Computed values

Q: What does DFT (LDA) give for a (100) slab of Nb2In5 (approx. thickness 10 Å, Ga instead of the outermost In)?
A: The calculated electronic band gap is 0.0 eV.

Q: What does hybrid DFT (HSE06) give for Ba6In2O (P21/c, #14)?
A: The calculated electronic band gap is 0.0 eV.